Simulation summary

According to PET-OMAD-S (machine-learned potential), monoclinic Cu6Al5 in C2/c, #15 has a cell volume (44 atoms) of 626.9 Å³ and a volume per atom of 14.25 Å³.